Calculated properties

| Crystal | Symmetry | Theory | Remark | Result |
|---|---|---|---|---|
| Rb8Mo3O12(AsO4) | P-1, triclinic | r2SCAN+U | the magnetic order is undecided | net moment 1.00 μB/formula unit |
| Y2CoRhO6 | P2_1/c, monoclinic | r2SCAN+U | - | total magnetization 0.00 μB per formula unit |
| RbNa2GeF8 | P2/m | DFT (r2SCAN) | - | magnetic moment 0.00 μB/formula unit |
| Fe3TeO6 | R3 | DFT (PBEsol) | another spin order may be lower | net moment per formula unit 4.36 μB |
| CuMnVO4 | Cmcm, orthorhombic | r2SCAN+U | - | magnetic moment per formula unit 0.00 μB |
| LaMg2Ag4 | I4/mmm, tetragonal | DFT (r2SCAN) | - | magnetic moment 0.00 μB per formula unit |
| Sc2IrCd | P4/mmm | DFT (r2SCAN) | - | net magnetic moment 0.00 μB/formula unit |
| AgSbP2Te6 | R-3, rhombohedral | r2SCAN+rVV10 | - | total spin moment per formula unit 0.00 μB |